DFT results

MACE-MPA-0 (machine-learned potential) predicts that Cd2Au2AsSb in P3m1 has a lowest q = 0 optical phonon frequency ν_opt (minus sign if imaginary) of 39.08 cm^-1.

r²SCAN gives monoclinic Eu3Se2O6Cl2 in C2, no. 5 a calculated VBM–CBM gap of 0.52 eV.